At the r2SCAN's bands fitted to HSE06's (with spin-orbit coupling) level, S2Si4Te (Pmn21, no. 31) (temperature: 900, bands: hse06, carriers: holes, doping: 19) shows a HSE06+SOC band gap of the bands used of 0.77 eV. According to r2SCAN's bands fitted to HSE06's (with spin-orbit coupling), wurtzite-stannite Cu2HgS4Si has a HSE06+SOC band gap of the bands used of 1.68 eV. According to r2SCAN's bands fitted to HSE06's (with spin-orbit coupling), BiMg3Sb5 (I212121, no. 24) (temperature: 900, bands: hse06, carriers: electrons, doping: 19) has a HSE06+SOC band gap of the bands used of 1.09 eV.